Zr2TaSiC4 (P3m1), -1.5% biaxial strain in the (11-20) plane
functional: v2-sregTM
density of states within about 0.2 eV of the Fermi level: 0.398 states/eV per atom

AgZnBi (C2/m)
functional: r²SCAN
density of states within about 0.2 eV of the Fermi level: 0.246 states/eV per atom

tetragonal Co2Ni4In2BC (I4/mmm)
functional: optB86b-vdW
density of states within about 0.2 eV of the Fermi level: 0.673 states/eV per atom
spin polarisation near the Fermi level: -5.07 %
largest spin moment on one atom: 0.504 μB

Cr3Si-type Mo3Si
functional: WC
density of states within about 0.2 eV of the Fermi level: 0.499 states/eV per atom

Ru3Te2 (R32)
functional: LDA
density of states within about 0.2 eV of the Fermi level: 1.323 states/eV per atom

cubic MgHfCoGa (F-43m)
functional: LDA
density of states within about 0.2 eV of the Fermi level: 0.578 states/eV per atom
mean Fermi velocity: 3.029 10⁵ m/s

orthorhombic Y2Rh2Zn (Immm)
functional: LDA
density of states within about 0.2 eV of the Fermi level: 0.525 states/eV per atom

Au2AgIn2Sn (R3m), -3.6% biaxial strain in the (0001) plane
functional: LDA
density of states within about 0.2 eV of the Fermi level: 0.338 states/eV per atom